First-principles data

1. Ba$_{3}$Sc$_{2}$S$_{6}$ (I4/mmm): PET-OMat-S (machine-learned potential) frequency of the lowest Γ-point optical mode (negative values denote imaginary frequencies) 41.80 cm^-1
2. VNi2Zn (P4/mmm): PET-OMat-S (machine-learned potential) frequency of the lowest Γ-point optical mode (negative values denote imaginary frequencies) 145.4 cm^-1
3. Hf$_{2}$Co$_{3}$Al (R-3m): PBEsol frequency of the lowest Γ-point optical mode (negative values denote imaginary frequencies) 91.19 cm^-1
4. CaOCl (C2/m): rVV10 frequency of the lowest Γ-point optical mode (negative values denote imaginary frequencies) 95.80 cm^-1
5. In$_{5}$P$_{4}$Sb (I-4m2), biaxial ε$_{∥}$ = -2%, (001) plane: PBEsol frequency of the lowest Γ-point optical mode (negative values denote imaginary frequencies) 32.97 cm^-1
6. Sr$_{3}$PbO$_{4}$ (Pm-3m): MACE-MPA-0 (machine-learned potential) frequency of the lowest Γ-point optical mode (negative values denote imaginary frequencies) -166.6 cm^-1
7. chlorine (Cmce), pressurized to 8 GPa: r2SCAN+D3(BJ) frequency of the lowest Γ-point optical mode (negative values denote imaginary frequencies) 79.18 cm^-1
8. KBe$_{4}$Sb$_{3}$ (P4/mmm): HSE06 frequency of the lowest Γ-point optical mode (negative values denote imaginary frequencies) -102.7 cm^-1
9. Ag$_{2}$In$_{2}$SeS$_{3}$ (C2), biaxial ε$_{∥}$ = +1.5%, (001) plane: r²SCAN frequency of the lowest Γ-point optical mode (negative values denote imaginary frequencies) 29.99 cm^-1
10. WTiMo2Te8 (Pmm2), at 1 GPa: rVV10 frequency of the lowest Γ-point optical mode (negative values denote imaginary frequencies) 25.20 cm^-1
11. Pb$_{4}$CdTe$_{5}$ (I4/m): PBEsol frequency of the lowest Γ-point optical mode (negative values denote imaginary frequencies) -34.69 cm^-1
12. NiAgCu$_{2}$ (P2/m): SevenNet-0 (machine-learned potential) frequency of the lowest Γ-point optical mode (negative values denote imaginary frequencies) 50.32 cm^-1
13. Sc$_{4}$Se$_{3}$SCl$_{4}$ (Fmm2), biaxial ε$_{∥}$ = +2%, (001) plane: SevenNet-l3i5+D3(BJ) (machine-learned potential) frequency of the lowest Γ-point optical mode (negative values denote imaginary frequencies) 72.17 cm^-1
14. LiMgAsO$_{4}$ (I-4): SevenNet-0 (machine-learned potential) frequency of the lowest Γ-point optical mode (negative values denote imaginary frequencies) 184.8 cm^-1
15. LaLuScCu₃ (I4/mmm): r²SCAN frequency of the lowest Γ-point optical mode (negative values denote imaginary frequencies) 28.79 cm^-1
16. Rb$_{2}$K$_{2}$ZnP$_{2}$ (R-3m): PBEsol frequency of the lowest Γ-point optical mode (negative values denote imaginary frequencies) 45.77 cm^-1
17. W$_{3}$VSi$_{2}$C$_{6}$ (P3m1), pressurized to 10 GPa: PET-MAD-S 1.6 (machine-learned potential) frequency of the lowest Γ-point optical mode (negative values denote imaginary frequencies) 29.92 cm^-1
18. Ga$_{5}$PAs$_{4}$ (I-4): PBEsol frequency of the lowest Γ-point optical mode (negative values denote imaginary frequencies) 89.24 cm^-1
19. zinc-blende beryllium selenide (F-43m), biaxial ε$_{∥}$ = -2.4%, (111) plane: PBEsol frequency of the lowest Γ-point optical mode (negative values denote imaginary frequencies) 527.2 cm^-1
20. Ba2Pt2SnSbGe4 (Amm2): PET-OMat-S (machine-learned potential) frequency of the lowest Γ-point optical mode (negative values denote imaginary frequencies) 59.41 cm^-1
21. antiperovskite Y$_{3}$TlC: LDA frequency of the lowest Γ-point optical mode (negative values denote imaginary frequencies) 79.98 cm^-1
22. HgInPTe (R3m), (10-10) in-plane biaxial strain of +3%, no out-of-plane cell relaxation: PET-MAD-S 1.6 (machine-learned potential) frequency of the lowest Γ-point optical mode (negative values denote imaginary frequencies) 36.85 cm^-1
23. Cd2Si2PSbAs2 (C2), +2% uniaxial strain along [010]: PET-MAD-S 1.6 (machine-learned potential) frequency of the lowest Γ-point optical mode (negative values denote imaginary frequencies) 49.46 cm^-1
24. double perovskite LiLa$_{2}$TaO$_{6}$: PBEsol frequency of the lowest Γ-point optical mode (negative values denote imaginary frequencies) 63.54 cm^-1, mean electronic dielectric constant ε$_{∞}$ 4.826, directionally averaged long-wavelength refractive index 2.197